| crystal | symmetry | system | measured | theory | remark | result |
|---|---|---|---|---|---|---|
| C4H12N6 | P21/c | - | - | r2SCAN+rVV10 | - | E_hull 281 meV/atom; atomisation energy per atom 3.98 eV/atom; crystal density 1.47 g/cm³ |
| thallium dilead pentabromide (TlPb2Br5) | I4/mcm | - | - | DFT-HSE06 | - | calculated band gap E_g 3.72 eV |
| cubic lanthanum sesquioxide | Ia-3 | F-for-O substitution (FO), in the growth that favours it most | - | r2SCAN with HSE06 band edges | further charges may be stable | ΔE_f(q = +1) with the Fermi energy at the VBM -3.91 eV |
| Y2RhIrAl4 | Amm2 | - | - | DFT-r2SCAN | - | absorptive part of the interband relative permittivity at 3 eV 13; absorptive part of the interband relative permittivity at 5 eV 7.9 |
| wurtzite BP | P63mc | +2.25% biaxial strain in the (11-20) plane, other dimensions held | - | WC | - | minimum optical phonon frequency ω_min at the Γ point (imaginary modes negative) 210.0 cm⁻¹ |
| ordered Mg2Ge0.5Si0.5 | P4/mmm | - | - | HSE06+SOC | - | intrinsic Seebeck coefficient along the a axis at 300 K -55 μV/K; intrinsic Seebeck coefficient along the a axis at 600 K 0 μV/K; intrinsic Seebeck coefficient along the a axis at 900 K 1 μV/K; intrinsic c-axis thermopower at 300 K -201 μV/K; intrinsic c-axis thermopower at 600 K -44 μV/K; intrinsic c-axis thermopower at 900 K -6 μV/K |
| CoNiPt2 | Pmmm | Pmmm order with 50% unlike pairs | - | WC | doubtful: it includes the strain energy of another functional's geometry | relative energy vs. the Pmmm ordering with 17% heteroatomic pairs -7.679 meV/atom |
| YZrN2 | R-3m | - | - | DFT-r2SCAN | - | root-mean-square band velocity at E_F 8.89 10⁵ m/s; plasma frequency ω_p along a 5.93 eV; ħω_p,b 5.93 eV; ħω_p,c 6.35 eV |
| AgMg2F5 | Cmcm | - | - | DFT-r2SCAN | - | average electron effective mass 0.58 mₑ |
| zincblende beryllium selenide | - | - | - | DFT-PBEsol | - | volume 16.9 Å^3/atom |
| Ag4HgGe2S7 | Cc | Sb-for-Ge substitution (SbGe), site 4a at 0.14 0.18 0.71, in the growth that favours it most | - | r2SCAN with HSE06 band edges | - | ΔE_f(q = +1) with the Fermi energy at the VBM -0.21 eV |
| LaRh3Si7 | R-3c | - | - | DFT-r2SCAN | - | EFG V_zz (La) 7.20 ×10²¹ V/m²; η of the EFG at La 0.00; La NQCC (absolute value) 35.8 MHz; highest-frequency La NQR line 7.68 MHz; EFG V_zz (Rh) -7.08 ×10²¹ V/m²; η of the EFG at Rh 0.54 |
| AcNiRuO6 | P312 | - | - | r2SCAN+U | - | E(VB) − E(VB−1) in the spin channel of the valence-band maximum 0.06 eV |
| SrHSCl | P63mc | - | - | DFT-r2SCAN | - | static ε_r 5.1 |
| ordered Sr0.5Ca0.5Ag | Amm2 | - | - | DFT-r2SCAN | - | shear modulus G 15.2 GPa; Young's modulus of elasticity 39.7 GPa; Poisson coefficient 0.30; crystal density 4.87 g/cm³; modulus of hydrostatic compression 33.3 GPa; Ranganathan–Ostoja-Starzewski anisotropy index 0.37 |
| hexagonal copper(II) sulphide | - | - | - | optB88-vdW | - | calculated band gap E_g 0.00 eV |
| Zr2InC MAX phase | - | - | - | BLYP | - | G (polycrystalline average) 72.8 GPa; polycrystalline elastic modulus E 178 GPa; isotropic Poisson ratio ν 0.222; C11 226 GPa; C12 57.2 GPa; C13 51.5 GPa |
| NbPS | Immm | - | - | r2SCAN+DMFT at 600 K with a fixed double counting | - | magnetic-ion contribution to the states at the poorer edge of the DMFT gap (0 if there is no gap or a wide band sets it) 0.00 % |
| BaAuInGa2 | Imm2 | - | - | DFT-r2SCAN | - | CIELAB lightness 79; color coordinate a* 3; b* value 3; C*_ab 4 |
| LiBaMgGaSiN4 | I-4 | - | - | an estimate of Ce³⁺'s light (r2SCAN+U ΔSCF and a learned potential's force constants) | - | estimated Ce³⁺ Stokes shift 0.10 eV; predicted full width at half maximum of each of the two Ce³⁺ emission sub-bands at 300 K 136 meV |
| P63/mmc Ti(0001) on I4/mmm Tb2O2Te(103) | - | - | - | r2SCAN+rVV10 | this method failed a lab check: work of separation | work of separation 2.14 J m-2 |
| TlRa2BiO6 | I4/m | - | - | DFT-r2SCAN | - | E_hull 0.0 meV/atom; atomisation energy per atom 4.23 eV/atom; crystal density 9.73 g/cm³; energy of formation including the spin-orbit interaction -1.738 eV/atom |
| Cs3VO(CO3)(O2)2 | Cm | n-type carriers | - | r2SCAN+SOC | The electrons are so heavy that they may hop rather than move in bands, which the calculation assumes | 600 K Seebeck coefficient when doped to 1e+18 carriers per cubic centimeter -746 μV/K; 600 K Seebeck coefficient when doped to 1e+19 carriers per cubic centimeter -548 μV/K; 600 K Seebeck coefficient when doped to 1e+20 carriers per cubic centimeter -349 μV/K; 600 K Seebeck coefficient when doped to 1e+21 carriers per cubic centimeter -146 μV/K |
| Ce2TaMoN6 | P21/c | - | - | DFT-r2SCAN | - | unscreened intraband plasma energy 2.36 eV; lowest principal unscreened plasma frequency 2.15 eV; lowest plasmon excitation energy 13.74 eV; solar absorptance α_s (opaque) 57 %; T_vis of a 10 nm film 29 %; energy width ΔE of the hyperbolic window 0.00 eV |
| KTl2InF6 | I4/m | - | - | DFT-r2SCAN | - | 5s orbital population per In atom (occupied states) 0.4; occupied In 5s band center relative to the valence band maximum -4.60 eV; 5p orbital population per In atom (occupied states) 0.6; occupied In 5p band center relative to the valence band maximum -3.23 eV; 2p orbital population per F atom (occupied states) 5.7; occupied F 2p band center relative to the valence band maximum -2.08 eV |
| film of Ta2N (11-2-1) on Cr2AlC (0001) | - | - | - | r2SCAN+rVV10 | - | work of separation 4.89 J m-2; shortest interatomic distance across the interface 2.16 Å; work function difference (film minus the substrate) -0.36 eV |
| BiMg2O2(PO4) | Pnma | F-for-O substitution (FO), site 8d at 0.0 0.5 0.83, in the growth that favours it most | - | r2SCAN with HSE06 band edges | - | formation energy (E_F = E_g/2) 0.42 eV |
| PtP2S6 | R3 | - | - | r2SCAN+rVV10 | - | average electron effective mass 1.50 mₑ |
| ScMgRhAu | F-43m | - | - | DFT-r2SCAN | - | real part ε_1 of the complex permittivity for 633 nm light -5.1; imaginary part of the dielectric function at 633 nm 6.3 |
| Ga5As3Se3 | Pmm2 | antisite As on the Se sublattice (AsSe), site 2h at 0.5 0.35 0.28, in the growth that favours it most | - | r2SCAN+rVV10 with HSE06 band edges | further charges may be stable | formation energy (E_F = E_g/2) 0.43 eV |
| RbMgInP2 | C2/m | - | - | r2SCAN+rVV10 | - | hole effective mass along the b axis 0.62 mₑ; hole mass 7° off the a-axis 1.1 mₑ; hole effective mass at 7° from the normal to the ab plane 6.5 mₑ |
| thallium monochloride (TlCl) | Pm-3m | - | bulk modulus 24 GPa (adiabatic) | vdW-DF-cx | - | bulk modulus B 29 GPa |